Calculated properties

We ran rev-vdW-DF2 on Cu and found that its cell volume (4 atoms) is 46.83 Å³.

When K₂Ca₂BiAs (P4mm, no. 99) is calculated with MACE-MPA-0+D3(BJ) (machine-learned potential), the unit-cell volume (Z = 1) is 208.5 Å³.

When Sc₅Al₂N₇ (R3̄m, no. 166) is calculated with PET-OMAD-S+D3(BJ) (machine-learned potential), the cell volume V (hexagonal axes, Z = 3) is 423.5 Å³.

When LaZn (Pm-3m) is calculated with DFT-PBEsol, the unit cell volume is 50.17 Å³ and the number of formula units Z is 1.

We ran PET-OMat-S (machine-learned potential) on Nb₃TiC₂N₂ (P3m1, no. 156) and found that its volume of the unit cell (8 atoms) is 86.93 Å³ and its volume per atom is 10.87 Å³.

When VS (Pmmn, no. 59) is calculated with DFT-r2SCAN, the unit cell volume is 63.64 Å³ and the number of atoms in the cell is 4.

When MgGeO₃ (P4mm, no. 99) is calculated with MACE-MPA-0+D3(BJ) (machine-learned potential), the unit cell volume is 56.23 Å³ and the number of atoms in the cell is 5.

When Sr5Au4Te3 (P-3m1) is calculated with r2SCAN+rVV10, the volume of the conventional unit cell (Z = 1) is 373.4 Å³.

When NaAgTe (Pnma) is calculated with HSEsol, the unit-cell volume is 293.8 Å³, the number of atoms in the cell is 12 and the volume per atom is 24.48 Å³.

When LaCrSb₂ (P4/nmm, no. 129) is calculated with DFT-PBE, the volume of the conventional unit cell is 209.9 Å³, the number of atoms in the cell is 8 and the volume per atom is 26.24 Å³.

We ran DFT-PBEsol on GaSc₃InN₅ (Imm2, no. 44) and found that its cell volume V is 222.4 Å³, its number of formula units Z is 2 and its volume per atom is 11.12 Å³.

We ran DFT-HSE06 on TlInGa2P4 (I-4) and found that its cell volume V (16 atoms) is 370.6 Å³.